Computed values

r2SCAN predicts that NaScS2 (No. 166) has an electron mass m* in the basal (ab) plane of 0.64 m_0 and an electron effective mass along [001] of 1.1 m_0.

HSE06 with spin–orbit coupling gives the Ga0.875In0.125P/In0.125Al0.125Ga0.75P heterojunction on GaP(110) a conduction band offset Ec(In0.125Al0.125Ga0.75P) − Ec(In0.125Ga0.875P) of -0.067 eV, a valence band offset Ev(In0.125Ga0.875P) − Ev(In0.125Al0.125Ga0.75P) of 0.066 eV, a theoretical bandgap of Ga0.875In0.125P of 2.028 eV and a theoretical bandgap of In0.125Al0.125Ga0.75P of 2.027 eV.